Q: What does r2SCAN+rVV10 give for cubic titanium nickel antimonide (TiNiSb) in F4̄3m, #216?
A: The shear elastic modulus is 68 GPa and the modulus of elasticity in tension is 176 GPa.

Task: estimate the MS0 result for tetragonal tin telluride (Sn₃Te) in P4/mmm, #123.
Answer: E_form -0.07 eV/atom